Cd2ZnSe3 in Imm2, orthorhombic, Cu_i defect; a hydrogen-like model (on r2SCAN+rVV10's band mass) (remark: a hydrogen-like estimate); DD-RSH-CAM donor ionization energy: 0.02 eV; DD-RSH-CAM energy separation between the deepest defect level and the nearer of the VBM and CBM: 0.02 eV
orthorhombic AgInS2, N_i defect; the study of a defect in DD-RSH-CAM (in r2SCAN's lattice); DD-RSH-CAM donor ionization energy: 1.48 eV; DD-RSH-CAM energy separation between the deepest defect level and the nearer of the VBM and CBM: 0.74 eV